DFT results

Ge₃Li₂Lu₃ in Cmcm, no. 63 by r²SCAN → NN Li–Ge separation 2.50 Å, NN Lu–Ge separation 2.86 Å
Li₄PaS₈Sc₃ in R3̄m, no. 166 by r²SCAN → absolute value of the spin moment μ_S at the Pa site (SOC included) 0.80 μB